Computed values

| Formula | Symmetry | Functional | Remark | Result |
|---|---|---|---|---|
| F2MoO | Cc | r²SCAN+U | - | volume of the conventional unit cell 211.8 Å³; number of atoms in the cell 16 |
| Pd9Te8 | Fm-3m | r²SCAN | - | volume of the conventional unit cell 1658 Å³; number of atoms in the cell 68; volume per atom 24.38 Å³ |
| Ca4Pt | Pm-3m | PBEsol | - | volume of the conventional unit cell 174.5 Å³; number of formula units Z 1 |
| GeO8Sn2Zr | I-4 | rigid-ion Morse (force field) | - | volume of the conventional unit cell (Z = 2) 263.6 Å³ |
| MgP2 | Pna21 | r²SCAN | - | volume of the conventional unit cell (12 atoms) 277.3 Å³ |
| Rh4SbZn3 | I4/mmm | r²SCAN | - | volume of the conventional unit cell (16 atoms) 225.8 Å³ |
| AlN2Sc | R-3m | MACE-MPA-0 (machine-learned potential) | - | volume of the conventional unit cell (hexagonal axes) 240.7 Å³; number of formula units Z 6 |
| InN2Sc | R-3m | PET-OMat-S+D3(BJ) (machine-learned potential) | - | volume of the conventional unit cell (hexagonal axes) 143.5 Å³; number of formula units Z 3 |
| MnZnPI | Cm | PET-OMat-S (machine-learned potential) | doubtful | volume of the conventional unit cell 216.2 Å³; number of atoms in the cell 8; volume per atom 27.03 Å³ |
| NbMo3 | R-3m | PET-MAD-S 1.6 (machine-learned potential) | - | volume of the conventional unit cell (hexagonal axes) 194.7 Å³; number of formula units Z 3 |
| CF3I3Si | C2/m | r²SCAN+D3(BJ) | - | volume of the conventional unit cell 937.8 Å³; number of atoms in the cell 32 |
| IrNi3Pt4Ta4 | Pm | r²SCAN | - | volume of the conventional unit cell (12 atoms) 179.4 Å³ |
| Sn | I4/mmm | r²SCAN | - | volume of the conventional unit cell 299.6 Å³; number of atoms in the cell 8 |
| Ca2NbO4 | I4/mmm | HSE06 | - | volume of the conventional unit cell 187.6 Å³; number of atoms in the cell 14; volume per atom 13.40 Å³ |
| AsLi2Mg2Sb | I-42d | r²SCAN+rVV10 | - | volume of the conventional unit cell (24 atoms) 519.6 Å³ |
| Au9In2Sr | R-3m | r²SCAN | - | volume of the conventional unit cell (hexagonal axes, Z = 3) 747.7 Å³ |
| O2Ti | P2/m | r²SCAN | - | volume of the conventional unit cell (Z = 25) 813.8 Å³ |
| RbK4CuAs2 | R-3m | HSE06 | - | volume of the conventional unit cell (hexagonal axes, Z = 3) 769.7 Å³; volume per atom 32.07 Å³ |
| Ba2Br2CN2 | C2/m | r²SCAN | - | volume of the conventional unit cell (14 atoms) 375.6 Å³; volume per atom 26.83 Å³ |
| As2BaNiV | I-4m2 | PBEsol | - | volume of the conventional unit cell (Z = 2) 202.4 Å³ |
| fergusonite YNbO4 | C2/c | PET-MAD-S 1.6 (machine-learned potential) | - | volume of the conventional unit cell (Z = 4) 295.7 Å³ |
| Cs6OPo2 | P-3m1 | PBEsol | - | volume of the conventional unit cell 383.5 Å³; number of formula units Z 1 |
| AgZn2InS4 | I-4 | r²SCAN+rVV10 | - | volume of the conventional unit cell 345.3 Å³; number of formula units Z 2; volume per atom 21.58 Å³ |
| claudetite (As2O3) | P21/c | revTPSS | - | volume of the conventional unit cell (Z = 4) 334.8 Å³ |
| NbRu3 | Pmm2 | r²SCAN+SOC | - | volume of the conventional unit cell (Z = 1) 58.14 Å³ |
| B2 PdY | - | mBEEF | - | volume of the conventional unit cell 43.05 Å³; number of formula units Z 1 |
| Cu2TaNbO6 | R-3 | r²SCAN | - | volume of the conventional unit cell (hexagonal axes) 330.3 Å³; number of formula units Z 3 |
| InNaSe2 | R-3m | PBE | - | volume of the conventional unit cell (hexagonal axes) 299.0 Å³; number of formula units Z 3; volume per atom 24.92 Å³ |
| Al4As3P | Amm2 | WC | - | volume of the conventional unit cell 356.7 Å³; number of formula units Z 2 |
| O6Rh2U | P42/mnm | r²SCAN | - | volume of the conventional unit cell 212.6 Å³; number of formula units Z 2 |
| BrCl3Cs2Cu | I4mm | WC | - | volume of the conventional unit cell 411.1 Å³; number of atoms in the cell 14; volume per atom 29.37 Å³ |
| FeSbTe | P21/c | PET-OMat-S (machine-learned potential) | - | volume of the conventional unit cell 246.2 Å³; number of atoms in the cell 12 |